DFT results

formula	symmetry	functional	result
CuMnVO₄	Cmcm	r²SCAN+U	distance to the next valence band of its spin 0.00 eV
Y₂AmF₈	C2/m	r2SCAN meta-GGA	distance to the next valence band of its spin 0.00 eV
CaLaFeTaO6	Pc	r²SCAN+U	distance to the next valence band of its spin 0.00 eV
nickel diiodate	P2₁	r2SCAN meta-GGA	distance to the next valence band of its spin 0.00 eV
LiMoSb₂O₈	Cmmm	r²SCAN+U	distance to the next valence band of its spin 1.44 eV
CrVS₃	R-3	r2SCAN meta-GGA	distance to the next valence band of its spin 0.04 eV
K₂Co(H₂P₂O₇)₂·2H₂O	P-1	r²SCAN+U	distance to the next valence band of its spin 0.04 eV; distance to the valence top of the other spin 0.55 eV
SrAgW2O8	P-1	r2SCAN meta-GGA	distance to the next valence band of its spin 0.94 eV
K3Cu2O4	Cmcm	r2SCAN meta-GGA	distance to the next valence band of its spin 0.00 eV
Rb3Sr2NpTe6	C2/m	r²SCAN+rVV10	distance to the next valence band of its spin 0.00 eV
Ca3Co2Si4O14	Cm	r²SCAN+U	distance to the next valence band of its spin 0.01 eV
AcPuN2Br	P21/m	r2SCAN meta-GGA	distance to the next valence band of its spin 0.00 eV
BaLaMgRuO₆	I-4	r2SCAN meta-GGA	distance to the next valence band of its spin 0.27 eV
Pr₆RuBr₁₀	P-1	r²SCAN+rVV10	distance to the next valence band of its spin 0.09 eV
Na₃UGe₂Te₆	C2/m	r²SCAN+rVV10	distance to the next valence band of its spin 0.00 eV
Ba₂ScNpS₆	P2₁/c	r²SCAN+rVV10	distance to the next valence band of its spin 0.00 eV
RbTcF₅	C2/c	r2SCAN meta-GGA	distance to the next valence band of its spin 0.60 eV
MnNbF₆	Fm-3m	r²SCAN+U	distance to the next valence band of its spin 2.29 eV
Cs₃Pu₂ZrTe₆	C2/m	r²SCAN+rVV10	distance to the next valence band of its spin 0.30 eV